Simulation summary

[r2SCAN with HSE06 band edges] amorphous ZrO2/GaLa interface (remark: a learned potential made the glass; doubtful): Φ_Bp = 4.33 eV
[r2SCAN with HSE06 band edges] amorphous Al2O3/CuTa interface (remark: a learned potential made the glass; doubtful): Φ_Bp = 4.365 eV